| Crystal | Symmetry | System | Method | Result |
|---|---|---|---|---|
| La2Pd6P | R-3m, no. 166 | - | DFT (r2SCAN) | Fermi-level density of states 0.56 per eV per atom |
| Bi2(SeO3)2(SeO4) | C2/c, no. 15 | (110) surface plane, outermost layer O, subsurface half a layer of O and Se, from the bulk band edges | hybrid DFT (HSE06) | surface electron affinity (EA) 2.92 eV |